Crystal & Symmetry & Theory & Result \\
\hline
Ca$_{2}$Cu$_{3}$AuAs$_{4}$ & P$\bar{4}$m2, No. 115 & r2SCAN & imaginary dielectric function ε$_{2}$ (interband only) at 3 eV 12; imaginary dielectric function ε$_{2}$ (interband only) at 5 eV 7.7 \\
Ca$_{2}$Au$_{3}$Sb & Fmmm, No. 69 & r2SCAN & imaginary dielectric function ε$_{2}$ (interband only) at 0.5 eV 26; imaginary dielectric function ε$_{2}$ (interband only) at 0.75 eV 18; imaginary dielectric function ε$_{2}$ (interband only) at 1 eV 26; imaginary dielectric function ε$_{2}$ (interband only) at 1.25 eV 30; imaginary dielectric function ε$_{2}$ (interband only) at 1.5 eV 24; imaginary dielectric function ε$_{2}$ (interband only) at 2 eV 16 \\
Ca2YScS4 & P2/m & r2SCAN & imaginary dielectric function ε$_{2}$ (interband only) at 3 eV 0.58; imaginary dielectric function ε$_{2}$ (interband only) at 5 eV 4.1 \\
Sc5PdPt2 & Pbam & r2SCAN & imaginary dielectric function ε$_{2}$ (interband only) at 0.5 eV 64; imaginary dielectric function ε$_{2}$ (interband only) at 0.75 eV 40; imaginary dielectric function ε$_{2}$ (interband only) at 1 eV 34; imaginary dielectric function ε$_{2}$ (interband only) at 1.25 eV 30; imaginary dielectric function ε$_{2}$ (interband only) at 1.5 eV 24; imaginary dielectric function ε$_{2}$ (interband only) at 2 eV 14 \\
Pd$_{5}$As & C2/m, No. 12 & r2SCAN & imaginary dielectric function ε$_{2}$ (interband only) at 0.5 eV 97; imaginary dielectric function ε$_{2}$ (interband only) at 0.75 eV 71; imaginary dielectric function ε$_{2}$ (interband only) at 1 eV 52; imaginary dielectric function ε$_{2}$ (interband only) at 1.25 eV 39; imaginary dielectric function ε$_{2}$ (interband only) at 1.5 eV 32; imaginary dielectric function ε$_{2}$ (interband only) at 2 eV 20 \\
PtCuAu$_{2}$ & R3m, No. 160 & r2SCAN & imaginary dielectric function ε$_{2}$ (interband only) at 3 eV 8.6; imaginary dielectric function ε$_{2}$ (interband only) at 5 eV 5.1 \\
Sc$_{2}$RhIr & P4/mmm, No. 123 & r2SCAN & imaginary dielectric function ε$_{2}$ (interband only) at 0.5 eV 93; imaginary dielectric function ε$_{2}$ (interband only) at 0.75 eV 78; imaginary dielectric function ε$_{2}$ (interband only) at 1 eV 56; imaginary dielectric function ε$_{2}$ (interband only) at 1.25 eV 34; imaginary dielectric function ε$_{2}$ (interband only) at 1.5 eV 23; imaginary dielectric function ε$_{2}$ (interband only) at 2 eV 11 \\
AgAu$_{5}$Al$_{4}$ & Immm, No. 71 & r2SCAN & imaginary dielectric function ε$_{2}$ (interband only) at 0.5 eV 124; imaginary dielectric function ε$_{2}$ (interband only) at 0.75 eV 57; imaginary dielectric function ε$_{2}$ (interband only) at 1 eV 36; imaginary dielectric function ε$_{2}$ (interband only) at 1.25 eV 29; imaginary dielectric function ε$_{2}$ (interband only) at 1.5 eV 25; imaginary dielectric function ε$_{2}$ (interband only) at 2 eV 24 \\